{"compound": "CrCuF6K", "space_group": "P21/c", "method": "r²SCAN+U and HSE06", "static dielectric constant": 8}
{"compound": "SrCuMg30O32", "space_group": "P4/mmm", "method": "r²SCAN+U", "electrons per atom (filled shells, Cu 3d)": 9.2, "band centre from the valence band top (filled shells, Cu 3d) [eV]": -3.28, "electrons per atom (filled shells, O 2p)": 5.5, "band centre from the valence band top (filled shells, O 2p) [eV]": -2.48}
{"compound": "CaH6Pt", "space_group": "R-3m", "method": "DFT-r2SCAN", "magnetic moment [μB per atom]": 0.0}
{"compound": "CuLaMg", "space_group": "P-62m", "method": "DFT-r2SCAN", "elastic constant (C11) [GPa]": 66.7, "elastic constant (C12) [GPa]": 35.8, "elastic constant (C13) [GPa]": 46.4, "elastic constant (C33) [GPa]": 61.1, "elastic constant (C44) [GPa]": 25.2}
{"compound": "AlBeH5", "space_group": "P21", "method": "DFT-HSE06", "calculated band gap [eV]": 4.8}
{"compound": "AsC2GeMn4", "space_group": "P-6m2", "method": "DFT-r2SCAN", "shear modulus [GPa]": 76.1, "Young's modulus [GPa]": 196, "Poisson ratio": 0.29, "density [g/cm³]": 7.10, "hydrostatic bulk modulus [GPa]": 153, "universal anisotropy index": 0.10}
{"compound": "pyrochlore O7Ru2Y2", "system": "migration of the oxygen vacancy, ion charge: -2, path: the easiest", "method": "r²SCAN on a learned potential's paths", "migration barrier [eV]": 0.79}
{"compound": "C26H34Cl2N6O4", "space_group": "P-1", "method": "r²SCAN+rVV10", "calculated band gap [eV]": 3.3}
{"compound": "CrB-type TaB(111)/α-GaGeTe(0001)", "method": "r²SCAN+rVV10", "shortest distance across [Å]": 2.80, "interface dipole [eV]": 0.37}
{"compound": "bilayer with WSeS on top of ZrSeS", "method": "HSE06 with r²SCAN's spin-orbit shift", "calculated lower sheet's gap [eV]": 1.376, "calculated upper sheet's gap [eV]": 1.904}
{"compound": "Sc2Pd2Ag", "space_group": "C2/c", "method": "DFT-r2SCAN", "interband ε2 (0.5 eV)": 64, "interband ε2 (0.75 eV)": 49, "interband ε2 (1 eV)": 34, "interband ε2 (1.25 eV)": 24, "interband ε2 (1.5 eV)": 19, "interband ε2 (2 eV)": 13}
{"compound": "Ge2NbSb2V", "space_group": "P4mm", "method": "DFT-r2SCAN", "elastic constant (C11) [GPa]": 236, "elastic constant (C12) [GPa]": 75.4, "elastic constant (C13) [GPa]": 66.1, "elastic constant (C33) [GPa]": 269, "elastic constant (C44) [GPa]": 92.1, "elastic constant (C66) [GPa]": 115}